First-principles data

Task: estimate the r²SCAN with HSE06 band edges result for substitutional magnesium on the scandium site in ScBi3O6 (#148) (site 3a at 0 0 0, in the growth that favours it most).
Answer: formation energy (E_F = E_g/2) -0.57 eV